Simulation summary

bcc Cr(111)/rhombohedral Sb2Te2Se(0001) stack; r2SCAN+rVV10 (remark: this method failed a lab check: work of separation); work of separation 1.83 J/m2
cubic Ir(100)/cubic Co2MnGa(100) stack, lattice match 2; r2SCAN+rVV10; work of separation 6.80 J/m2; closest atomic contact across the interface 2.54 Å; contact potential difference 1.31 eV
hexagonal Zn(0001)/tetragonal Y2BiO2(001) stack, lattice match 3; r2SCAN+rVV10; work of separation 2.12 J/m2; closest atomic contact across the interface 2.95 Å; contact potential difference 0.267 eV
cubic Rb2PtCl6(110)/cubic RbAu(110) stack; r2SCAN+rVV10; work of separation 0.86 J/m2; closest atomic contact across the interface 2.44 Å; interfacial dipole energy 2.80 eV
tetragonal Na2HgO2(001)/tetragonal AgYTe2(001) stack; r2SCAN+rVV10; work of separation 0.43 J/m2; closest atomic contact across the interface 2.09 Å; interfacial dipole energy -1.71 eV
HfC(001) (rock salt type) covered by Pb(001); r2SCAN+rVV10; work of separation 0.930 J/m2; interfacial work of adhesion (bounded above by 2γ of the metal) 0.930 J/m2; contact angle (CA) 5.52 deg; interface spacing 2.76 Å
orthorhombic Ca2Ge(100)/trigonal ZrSe2(0001) stack; r2SCAN+rVV10; work of separation 1.07 J/m2; closest atomic contact across the interface 2.85 Å
cubic YSe(100)/cubic AlAs(100) stack; r2SCAN+rVV10 (remark: this method failed a lab check: work of separation); work of separation 1.21 J/m2